{"formula": "tetragonal AsCrOSi", "sg": "P4/nmm", "xc": "HSE06", "theoretical electronic band gap [eV]": 0.00}
{"formula": "CdSbI", "sg": "P21/m", "xc": "HSE06", "theoretical electronic band gap [eV]": 0.97}
{"formula": "Al2Cu3Ge", "sg": "R-3m", "xc": "HSE06", "theoretical electronic band gap [eV]": 0.00}
{"formula": "rhombohedral Br6Na2RbSb", "sg": "R3", "xc": "HSE06", "theoretical electronic band gap [eV]": 3.97}
{"formula": "orthorhombic Cu2SSe2Sn (1 1 0)", "sg": "Cmc21", "case": "11.8 Å thin film", "xc": "HISS", "theoretical electronic band gap [eV]": 1.29}
{"formula": "orthorhombic AgCu", "sg": "Pmmn", "case": "in the AuAg lattice", "xc": "HSE06", "theoretical electronic band gap [eV]": 0.00}
{"formula": "orthorhombic BiNb2Ta3", "sg": "Cmmm", "xc": "r²SCAN", "theoretical electronic band gap [eV]": 0.00}
{"formula": "La3Pt4In7", "sg": "C2/m", "xc": "r²SCAN", "theoretical electronic band gap [eV]": 0.00}
{"formula": "monoclinic F6HfK2", "sg": "C2/c", "xc": "HSE06", "theoretical electronic band gap [eV]": 8.79}
{"formula": "monoclinic O7P2V", "sg": "P21/c", "xc": "HSE06", "theoretical electronic band gap [eV]": 2.97}
{"formula": "Pd3Ge2O5", "sg": "Pmn21", "xc": "r²SCAN", "theoretical electronic band gap [eV]": 0.00}
{"formula": "monoclinic C2NiO4", "sg": "P21/c", "xc": "r²SCANh", "theoretical electronic band gap [eV]": 3.87}
{"formula": "orthorhombic CO2", "sg": "Pbcn", "case": "at 2 gigapascals", "xc": "HSE06+D3", "theoretical electronic band gap [eV]": 8.48}
{"formula": "monoclinic Bi2Hf2IrRh", "sg": "Pm", "xc": "HSE06", "theoretical electronic band gap [eV]": 0.40}
{"formula": "tetragonal B4NiSm", "sg": "I4/mmm", "xc": "r²SCAN", "remark": "4f levels left out", "theoretical electronic band gap [eV]": 0.00}
{"formula": "double perovskite Ba2NiO6Os", "xc": "r²SCAN", "theoretical electronic band gap [eV]": 0.00}
{"formula": "cubic Co4CuInTe8", "sg": "F-43m", "xc": "HSE06", "remark": "without spin-orbit coupling", "theoretical electronic band gap [eV]": 0.28}
{"formula": "monoclinic Ba2GeTe4", "sg": "P21/m", "xc": "DD-PBE0", "theoretical electronic band gap [eV]": 1.36}
{"formula": "tetragonal CFeMgNi2", "sg": "P4/mmm", "case": "under uniaxial strain of -0.5% in the [100] direction", "xc": "r²SCAN", "theoretical electronic band gap [eV]": 0.00}
{"formula": "La2Si3", "sg": "Imm2", "xc": "r²SCAN+rVV10", "theoretical electronic band gap [eV]": 0.00}
{"formula": "C7H5NO5", "sg": "P-1", "case": "+0.75% biaxial strain in the (001) plane", "xc": "r²SCAN+D3(BJ)-ATM", "theoretical electronic band gap [eV]": 2.77}
{"formula": "calcite-type BGaO3", "xc": "HSE06", "theoretical electronic band gap [eV]": 6.24}
{"formula": "hexagonal CeCsTe2", "sg": "P63/mmc", "xc": "HSE06", "theoretical electronic band gap [eV]": 2.28}
{"formula": "orthorhombic BiKLi2", "sg": "Pmmn", "xc": "TASK", "theoretical electronic band gap [eV]": 2.01}
{"formula": "triclinic BaI6Rh", "sg": "P-1", "case": "spin-paired calculation", "xc": "r²SCAN", "theoretical electronic band gap [eV]": 1.23}
{"formula": "triclinic Cl7RbSb2", "sg": "P-1", "xc": "HSE06", "theoretical electronic band gap [eV]": 4.22}
{"formula": "trigonal HfWMoC2N2H2", "sg": "P3m1", "xc": "HSE06", "theoretical electronic band gap [eV]": 0.00}
{"formula": "tetragonal Au6CrHf", "sg": "P4/mmm", "xc": "WC", "remark": "not the ground state", "theoretical electronic band gap [eV]": 0.00}
{"formula": "helvine (Be3Mn4O12SSi3)", "xc": "HSE06", "theoretical electronic band gap [eV]": 4.75}
{"formula": "hexagonal B6HfZr2", "sg": "P6/mmm", "xc": "HSE06", "theoretical electronic band gap [eV]": 0.00}
{"formula": "trigonal InRb2S4Sc", "sg": "P-3m1", "xc": "HSE06", "theoretical electronic band gap [eV]": 3.05}
{"formula": "NiIr2", "sg": "P-3m1", "xc": "r²SCAN", "theoretical electronic band gap [eV]": 0.00}